DFT results

At the r2SCAN+D3(BJ) level, TiAs$_2$O$_6$F$_2$ in P-3 shows a conventional cell volume of 152.6 Å³ and a number of atoms in the cell of 11. At the DFT-r2SCAN level, Ti$_2$PtC in P6$_3$/mmc shows a conventional cell volume of 104.5 Å³, a number of formula units Z of 2 and a volume per atom of 13.06 Å³. At the vdW-DF-C09 level, IrCu$_2$ in P-3m1 shows a conventional cell volume (3 atoms) of 37.68 Å³. At the DFT-r2SCAN level, MgV8O9 in C2/m shows a conventional cell volume (36 atoms) of 350.6 Å³.